DFT results

According to DFT (r2SCAN), Sc6Ni2Pt (space group Immm, no. 71) has an enthalpy of formation of -0.6 eV atom⁻¹.
According to DFT (r2SCAN), SrRh2GeSi (space group P4/nmm) has an enthalpy of formation of -0.8 eV atom⁻¹.
According to DFT (r2SCAN), GdGaO2 (space group P21) has an enthalpy of formation of -2.7 eV atom⁻¹.
According to MACE-MPA-0 (machine-learned potential), CaZnGe2O6 (space group R-3, no. 148) has an enthalpy of formation of -2.0 eV atom⁻¹.
According to DFT-LDA, MgCdIn4Se8 (space group R3m, no. 160) (remark: doubtful: it includes the strain energy of another functional's geometry) has an enthalpy of formation of -0.6 eV atom⁻¹.
At the DFT (r2SCAN) level, YAlO3 (space group R-3c, no. 167) shows an enthalpy of formation of -3.6 eV atom⁻¹. Measurements on YAlO3 (perovskite, Pnma) find a formation enthalpy of -1813.4 kJ/mol, or -3.7589 eV/atom (298 K).
According to DFT (r2SCAN), Y2In3 (space group Fdd2) has an enthalpy of formation of -0.6 eV atom⁻¹.
According to r2SCAN+D4, C2BiO3 (space group C2/m) (remark: doubtful: it includes the strain energy of another functional's geometry) has an enthalpy of formation of -0.9 eV atom⁻¹.
At the DFT (r2SCAN) level, Mg5In3 (space group Fmmm, no. 69) shows an enthalpy of formation of -0.1 eV atom⁻¹.
According to r2SCAN+U+rVV10, Fe2HBr6 (space group P-1, no. 2) has an enthalpy of formation of -0.5 eV atom⁻¹.
According to rev-vdW-DF2, Mn2Fe3 (space group C2/m, no. 12) (remark: doubtful: it includes the strain energy of another functional's geometry) has an enthalpy of formation of 0.1 eV atom⁻¹.
According to r2SCAN+rVV10, RbCeZnS3 (space group Cmcm, no. 63) has an enthalpy of formation of -1.7 eV atom⁻¹.
According to RPA@PBEsol, MnGaAl2 (space group I4/mmm, no. 139) (remark: doubtful: it includes the strain energy of another functional's geometry) has an enthalpy of formation of -0.2 eV atom⁻¹.
At the r2SCAN+D3(BJ)-ATM level, orthorhombic Cd2SnO4 shows an enthalpy of formation of -1.6 eV atom⁻¹.
According to DFT (r2SCAN), Ta2Al4C5 (space group R-3m, no. 166) has an enthalpy of formation of -0.3 eV atom⁻¹.
At the DFT (r2SCAN) level, Cs2RbPdF6 (space group I4/mmm, no. 139) shows an enthalpy of formation of -2.5 eV atom⁻¹.
At the DFT (r2SCAN) level, BaHfAl (space group Cmcm) shows an enthalpy of formation of -0.3 eV atom⁻¹.
According to DFT (r2SCAN), ZrMnGa (space group Amm2, no. 38) has an enthalpy of formation of -0.4 eV atom⁻¹.
According to r2SCAN+rVV10, Ba2SrSb2 (space group P-3m1, no. 164) has an enthalpy of formation of -1.2 eV atom⁻¹.
According to r2SCAN+U, Zn10Ni3O16 (space group P2/m, no. 10) has an enthalpy of formation of -1.3 eV atom⁻¹.
At the DFT (r2SCAN) level, AgPdAuF6 (space group P4_2nm, no. 102) shows an enthalpy of formation of -1.2 eV atom⁻¹.
According to PET-MAD-S 1.6 (machine-learned potential), Rb2AsSiH (space group P2_1/m, no. 11) has an enthalpy of formation of -0.4 eV atom⁻¹.
According to MACE-MPA-0+D3(BJ) (machine-learned potential), GaAl3N4 (space group R-3m, no. 166) has an enthalpy of formation of -1.1 eV atom⁻¹.
At the r2SCAN+rVV10 level, GeSbTe (space group P-3m1, no. 164) shows an enthalpy of formation of 0.0 eV atom⁻¹.
According to RPA@PBEsol, Ta2Cr3Ru (space group R-3m, no. 166) (remark: doubtful: it includes the strain energy of another functional's geometry) has an enthalpy of formation of -0.1 eV atom⁻¹.
According to DFT (r2SCAN), Cu3GaAl10O18 (space group C2/m, no. 12) has an enthalpy of formation of -2.8 eV atom⁻¹.
At the DFT-LDA level, Zr3VMo2Ge4 (space group Amm2, no. 38) (remark: doubtful: it includes the strain energy of another functional's geometry) shows an enthalpy of formation of -0.6 eV atom⁻¹.
At the DFT (r2SCAN) level, ZrNi6Zn6 (space group Immm) shows an enthalpy of formation of -0.3 eV atom⁻¹.
At the DFT (r2SCAN) level, V4InC3 (space group P6_3/mmc, no. 194) shows an enthalpy of formation of -0.5 eV atom⁻¹.
According to r2SCAN+D3, WOCl4 (space group I4, no. 79) (remark: D3 may have made this false) has an enthalpy of formation of -1.4 eV atom⁻¹. In the lab, it shows a formation enthalpy of -671 kJ/mol (298 K).
According to DFT-LDA, SrMg2AsP (space group Cmme, no. 67) (2 + 2 superlattice) (remark: doubtful: it includes the strain energy of another functional's geometry) has an enthalpy of formation of -0.9 eV atom⁻¹.
According to DFT (r2SCAN), LaTiF7 (space group P21/c) has an enthalpy of formation of -4.0 eV atom⁻¹.